Simulation summary

We ran r2SCAN+rVV10 on Al2SeS2 [C2/m, No. 12] and found that its C44 is 33.9 GPa, its C55 is 4.7 GPa, its C66 is 13.1 GPa, its C15 is 1.4 GPa, its C25 is 0.0 GPa and its C35 is -5.4 GPa.

When Al10Rh2Y [Cmcm, No. 63] is calculated with r²SCAN, the C11 is 226 GPa, the C12 is 70.1 GPa, the C13 is 73.1 GPa, the C22 is 245 GPa, the C23 is 63.2 GPa and the C33 is 211 GPa.

We ran r2SCAN+rVV10 on Sr9Bi3N2 [P-3m1] and found that its C11 is 74.7 GPa, its C12 is 19.6 GPa, its C13 is 15.4 GPa, its C33 is 77.4 GPa, its C44 is 22.5 GPa and its C14 is -6.0 GPa.

When C8H8BF2LiN2O4 [P21/m] is calculated with r2SCAN+rVV10, the C46 is 1.9 GPa.

We ran r²SCAN on YMn2BC [Cm] and found that its C46 is -0.1 GPa.

When CrOF [P2_1/c, No. 14] is calculated with r2SCAN+U, the C46 is -2.0 GPa.

We ran r2SCAN+rVV10 and r2SCAN on Cu2BeSnTe4 [I-4] and found that its C11 is 81.1 GPa, its C12 is 45.0 GPa, its C13 is 44.7 GPa, its C33 is 80.1 GPa, its C44 is 36.4 GPa and its C66 is 36.5 GPa.

We ran r2SCAN+U on Mn2Ca3Si3O12 [I4_1/a, No. 88] and found that its C11 is 240 GPa, its C12 is 117 GPa, its C13 is 98.3 GPa, its C33 is 235 GPa, its C44 is 56.2 GPa and its C66 is 75.3 GPa.

When MnPSe4 [C2/m] is calculated with r2SCAN+rVV10, the C44 is 57.0 GPa, the C55 is 13.3 GPa, the C66 is 7.2 GPa, the C15 is -0.8 GPa, the C25 is -0.6 GPa and the C35 is -19.9 GPa.

When In3Rh2NiZr2Hf [Amm2, No. 38] is calculated with r²SCAN, the C44 is 56.5 GPa, the C55 is 80.9 GPa and the C66 is 84.0 GPa.

When InIrSm [P-62m, No. 189] is calculated with r²SCAN, the C11 is 161 GPa, the C12 is 93.4 GPa, the C13 is 95.2 GPa, the C33 is 148 GPa and the C44 is 48.0 GPa.

When Rh2TiMg2 [Cmmm, No. 65] is calculated with r²SCAN (remark: elastically unstable), the C11 is 214 GPa, the C12 is 48.2 GPa, the C13 is 25.2 GPa, the C22 is 97.5 GPa, the C23 is 39.6 GPa and the C33 is 212 GPa.

When Sn2PdSr2 [C2/m, No. 12] is calculated with r²SCAN, the C46 is 2.9 GPa.

We ran r²SCAN on CoFe2 [Cmmm, No. 65] and found that its C11 is 362 GPa, its C12 is 146 GPa, its C13 is 89.0 GPa, its C22 is 297 GPa, its C23 is 144 GPa and its C33 is 356 GPa.

When GaInCaF6 [P312, No. 149] is calculated with r²SCAN, the C11 is 68.0 GPa, the C12 is 51.5 GPa, the C13 is 22.5 GPa, the C33 is 27.1 GPa, the C44 is 9.1 GPa and the C15 is 3.3 GPa.

We ran r²SCAN on V8CN2 [C2/m] and found that its C11 is 434 GPa, its C12 is 148 GPa, its C13 is 151 GPa, its C22 is 461 GPa, its C23 is 180 GPa and its C33 is 373 GPa.